[r2SCAN+U] tetragonal NiAlCrO4 (P41): electrons per atom (filled shells, Ni 3d) = 8.1, band centre from the valence band top (filled shells, Ni 3d) = -3.32 eV, electrons per atom (filled shells, Al 3p) = 0.6, band centre from the valence band top (filled shells, Al 3p) = -4.84 eV, electrons per atom (filled shells, Cr 3d) = 4.1, band centre from the valence band top (filled shells, Cr 3d) = -1.99 eV
[r2SCAN+rVV10] triclinic Ag3GaSnO5 (P-1): calculated band gap = 0.64 eV
[r2SCAN meta-GGA] orthorhombic TmAsS (Pnma): plasmonic quality −ε1/ε2 at 633 nm = 0.12, sunlight absorbed by an opaque piece = 51 %, width of hyperbolic range = 0.00 eV, mean interband ε2 from 800 to 2500 nm = 32
[r2SCAN+rVV10] rhombohedral YCo (R-3m): colour CIELAB (L*) = 77, colour CIELAB (a*) = -3, colour CIELAB (b*) = 3, colour CIELAB (C*) = 4
[r2SCAN+rVV10 with HSE06 band edges] rhombohedral ZnInAsTe (R3m), vacant As site (Va(As)), defect formation energy minimized over growth conditions (remark: further charges may be stable): formation energy with Fermi level in mid gap = 2.01 eV
[r2SCAN meta-GGA] monoclinic Ni3RuPt2 (C2/m): density = 14.18 g/cm³, energy above competing phases = 88 meV/atom, cohesive energy = 5.28 eV/atom, states at Fermi level = 0.97 per eV per atom
[r2SCAN meta-GGA] tetragonal Sr2MgPd3Ge4 (P-4m2): absorption of a small sphere in water (400 to 700 nm) = 36 μm²/μm³, absorption of a small sphere in water (700 to 1350 nm) = 5.2 μm²/μm³
[r2SCAN meta-GGA] RhSn4 (I41/acd): field gradient Vzz (Rh) = 1.75 ×10²¹ V/m², field gradient's asymmetry (Rh) = 0.91, field gradient Vzz (Sn) = 11.0 ×10²¹ V/m², field gradient's asymmetry (Sn) = 0.79
[r2SCAN+U] monoclinic Rb3UI2Cl6 (C2/m): band centre from the valence band top (filled shells, I 5p) = -0.37 eV, electrons per atom (filled shells, Cl 3p) = 5.3, band centre from the valence band top (filled shells, Cl 3p) = -3.01 eV
[HSEsol] tetragonal IrRhPt10 (I4/mmm), under 1.5 GPa: volume = 14.5 Å³ per atom
[r2SCAN meta-GGA] orthorhombic La2Ni5Cu5 (Pmmm): mean Bader basin volume (La) = 19.9 Å³, mean Bader basin volume (Ni) = 13.2 Å³, mean Bader basin volume (Cu) = 13.7 Å³
[r2SCAN+rVV10 with HSE06 band edges] cubic Fe4N (110)/rhombohedral LaAlO3 (10-14) stack, coincidence cell 2 (remark: this method failed a lab check: a barrier's change between two metals on one substrate): electron barrier = 1.42 eV, hole barrier = 3.82 eV
[DFT (PBEsol)] tetragonal BaCaBiF (P4/nmm): electron effective mass = 0.71 electron masses
[r2SCAN meta-GGA] cubic Mn2TiAl (100) surface (Fm-3m): surface energy = 1.76 J/m²
[r2SCAN meta-GGA] SnWO5 (C2), +3% uniaxial strain along [010]: hole mass (harmonic mean over directions) = 3.157 m_e, energy relative to the unstrained cell = 4.614 meV/atom, uniaxial stress, positive in tension = 4.412 GPa
[DFT (PBEsol)] Ni4In3Sn3 (P2/c): calculated band gap = 0.00 eV
[DFT-LDA] Heusler Co2MnSb (Fm-3m), under 6 GPa: lowest optical phonon at the zone centre (negative if imaginary) = 199.5 cm⁻¹
[r2SCAN meta-GGA] cubic lithium indium sulfide (LiInS2) (Fd-3m): formation energy = -1.09 eV per atom
[r2SCAN+U+rVV10] NH4Fe(HPO3)2 (P63mc): electron mass (in the ab plane) = 4.7 m_e
[SevenNet-l3i5 (machine-learned potential)] InAg6Al (P4/mmm): shear modulus (Hill average) = 11.54 GPa, Young's modulus (Hill average) = 33.17 GPa, elastic constant C11 = 103.8 GPa, elastic constant C12 = 81.81 GPa, elastic constant C13 = 82.13 GPa, elastic constant C33 = 100.8 GPa
[DFT (PBEsol)] tetragonal Ba3Fe2ZrTi2Ge2N6 (P4/nmm): shear modulus = 54 GPa, Young's modulus = 142 GPa
[r2SCAN meta-GGA] tetragonal TiV2Au (P42/mmc): reflectance (450 nm) = 55 %, reflectance (550 nm) = 60 %, reflectance (633 nm) = 60 %, reflectance (650 nm) = 60 %
[r2SCAN meta-GGA] rhombohedral Sr2RhRuO6 (R-3): magnetic moment = 0.30 μB per atom
[HSE06 hybrid DFT] tetragonal NaMgAsO4 (I-4): lowest optical phonon at the zone centre (negative if imaginary) = 145.2 cm⁻¹
[r2SCAN meta-GGA] tetragonal Pd15ZnBi4 (P4/mmm): nearest neighbours (Pd–Pd) = 2.73 Å, nearest neighbours (Pd–Zn) = 2.73 Å, nearest neighbours (Pd–Bi) = 2.81 Å
[DFT (PBEsol)] Cs5CuBi2 (R-3m): elastic constant C13 = 3.95 GPa, elastic constant C33 = 32.41 GPa, elastic constant C44 = 2.57 GPa, Poisson's ratio (Hill average) = 0.345, longitudinal speed of sound in a polycrystal = 1.877 km/s, transverse speed of sound in a polycrystal = 0.913 km/s
[r2SCAN meta-GGA] Fe3Co4Ir (P4/mmm): states at the Fermi level = 0.66 per eV per atom
[r2SCAN meta-GGA] orthorhombic lanthanum indate (Pnma), at T = 600 K: frequency below which heat is carried (50%) = 55 cm-1, frequency below which heat is carried (90%) = 266 cm-1
[r2SCAN meta-GGA] hexagonal Sc5Sn3S (P63/mcm): reflectance (450 nm) = 45 %, reflectance (550 nm) = 51 %, reflectance (633 nm) = 50 %, reflectance (650 nm) = 51 %
[r2SCAN meta-GGA] orthorhombic CaLaPdZn (Amm2): resistivity times mean free path along worst axis = 19.5 ×10⁻¹⁶ Ω m²
[r2SCAN meta-GGA] hexagonal LaPdAu4 (P-6m2): phonon-limited resistivity at 300 K = 35.0 μΩ cm
[r2SCAN+SOC] orthorhombic SrCuScS3 (Cmcm), electrons in the conduction band (remark: The undoped crystal's own electrons and holes change the coefficient by 10 μV/K or more up to 10¹⁸ per cm³ at 900 K, and the second set's often at heavier doping and lower temperature too. Those values hang on the gap, and on giving electrons and holes the same relaxation time. r2SCAN usually makes a gap too narrow): Seebeck coefficient at 600 K (doping 1e+18 per cm³) = -574 μV/K, Seebeck coefficient at 600 K (doping 1e+19 per cm³) = -377 μV/K, Seebeck coefficient at 600 K (doping 1e+20 per cm³) = -192 μV/K, Seebeck coefficient at 600 K (doping 1e+21 per cm³) = -68 μV/K